Calculated properties

## LuAlO3 (P2_1/m)
r2SCAN meta-GGA results
remark: without LO-TO splitting
top zone-centre optical mode: 802 cm^-1

## Sm8Si4O14Te5Se (I41/amd)
r2SCANh results
remark: without LO-TO splitting
top zone-centre optical mode: 978 cm^-1

## TiFe2Al (P4/mmm), -2.25% biaxial strain in the (100) plane
r2SCAN meta-GGA results
remark: doubtful: the run may have ended in a false, metastable or unconverged electronic or spin state; without LO-TO splitting
top zone-centre optical mode: 347 cm^-1

## Zr2Pt2AlSb (I-42d), cell parameters taken from Zr2Ni2AlSb
HSE06 hybrid DFT results
remark: without LO-TO splitting
top zone-centre optical mode: 374 cm^-1